crystal & space group & method & incompressibility [GPa] \\
\hline
SnNi$_{2}$Te$_{2}$ & P6$_{3}$/mmc, No. 194 & r2SCAN+rVV10 & 58 \\
Al$_{8}$NiSc$_{2}$ & P4/mmm, No. 123 & r2SCAN & 101 \\
Mo$_{2}$VTaB$_{4}$ & Cm, No. 8 & r2SCAN & 306 \\
ZnNiDy & P-62m, No. 189 & r2SCAN & 96 \\